DFT results

1. Mg2In (Immm): r²SCAN (remark: without LO-TO splitting) highest phonon wavenumber at q = 0 (without LO–TO splitting) 241 1/cm
2. Mg2SnS4 (Pnma), at 600 K: r²SCAN a-axis lattice thermal conductivity of a single 100 nm grain 0.93 W m⁻¹ K⁻¹, b-axis lattice thermal conductivity of a single 100 nm grain 1.3 W m⁻¹ K⁻¹, lattice thermal conductivity κL of an individual 100 nm crystallite along the c axis 1.4 W m⁻¹ K⁻¹
3. TaPt5Zn4 (P4/mmm): r²SCAN compression modulus 206 GPa
4. Sb4Se3 (R-3m): r2SCAN+rVV10 modulus of rigidity 21.3 GPa, Young's modulus E 53.5 GPa, Poisson's ratio ν 0.25, D_calc 6.04 g/cc, bulk modulus B 30.9 GPa, AU 2.8
5. LaYRh4Sn2 (P-6m2): r²SCAN real part of the dielectric function at 633 nm -3.4, ε2 at 633 nm 17
6. Cs4Cd4P2BiSb (P4mm), 2 + 2 superlattice: PET-OMat-S (machine-learned potential) average volume per atom 35 Å³/atom
7. ZnInAlO4 (Cmcm), neutral V_{O} defect, O-rich: r²SCAN formation energy 5.2 eV
8. Ti4Sb2P (Pbam): r²SCAN avg. Im ε_inter for λ from 800 to 2500 nm 30
9. Sn3Ge (Cc): GGA-PBEsol compression modulus 47 GPa
10. BaYAgSeS2 (Cmcm): r2SCAN+rVV10 (remark: elastically unstable) D_calc 5.24 g/cc
11. AgCd2AlTe4 (I-42m), Ag_{Cd} defect: r2SCAN+rVV10 with HSE06 band edges (0/−) charge transition level above the VBM 0.15 eV, (0/−) charge transition level below the CBM 1.68 eV
12. Mg3Rh3Ge (R-3m): r²SCAN ε2 at 3 eV excluding the intraband (Drude) term 8.7, ε2 at 5 eV excluding the intraband (Drude) term 8.4
13. arsenopyrite-type RuSbTe (P21/c): HSE06 with spin–orbit coupling Seebeck coefficient S (undoped, DOS scattering, 600 K) 802 uV/K, Seebeck coefficient S (undoped, DOS scattering, 900 K) 498 uV/K
14. LaCuTe2(11-1) surface (P21/c): r2SCAN+rVV10 surface ionisation energy 4.9 eV
15. KAgSO4 (P63): r²SCAN basal-plane hole effective mass 2.0 m0
16. HfZn2–4H-SiC(0001) interface: r2SCAN with HSE06 band edges (remark: this method failed its lab check) Schottky barrier Φn 1.25 eV, Schottky barrier Φp 1.88 eV
17. TiPdZnIn (F-43m): r²SCAN closest Pd–In contact distance 2.77 angstrom, closest Ti–Pd contact distance 2.77 angstrom, closest Ti–Zn contact distance 2.77 angstrom
18. Ba2CdAs2 (Cmc21): HSE06 theoretical VBM–CBM gap 1.1 eV
19. Ti2P (Pnma): r²SCAN C44 104 GPa, C55 62.4 GPa, C66 127 GPa
20. NbNi9Ga2 (P4/mmm): r²SCAN average volume per atom 11 Å³/atom
21. Ba2MgS2Br2 (I4/mmm): GGA-PBEsol compression modulus 40 GPa
22. AlB2N3 (P63mc), at 8 GPa: GGA-PBEsol wavenumber of the lowest-lying optical phonon at the Brillouin zone centre (negative if imaginary) 115.4 1/cm, lattice thermal conductivity at room temperature, averaged over x, y and z 135.9 W m⁻¹ K⁻¹, lattice thermal conductivity κ⊥ (normal to c) at room temperature 163.8 W m⁻¹ K⁻¹, c-axis phonon thermal conductivity κph at room temperature 80.28 W m⁻¹ K⁻¹, average lattice thermal conductivity of the isotopically pure crystal at room temperature 145.8 W m⁻¹ K⁻¹
23. Hf3Ti3Sn (P63/m): r²SCAN average volume per atom 20 Å³/atom
24. BaRhRuO6 (P312): r2SCAN shifted to the HSE06 gap theoretical absorption threshold measured from the band-gap energy 0.22 eV, lowest photon energy with direct absorption coefficient α_dir ≥ 10 μm⁻¹ 1.26 eV, 589 nm absorption coefficient due to k-conserving transitions 38 per μm, ideal solar cell efficiency for a 0.5 μm thick absorber with direct absorption only 25.4 %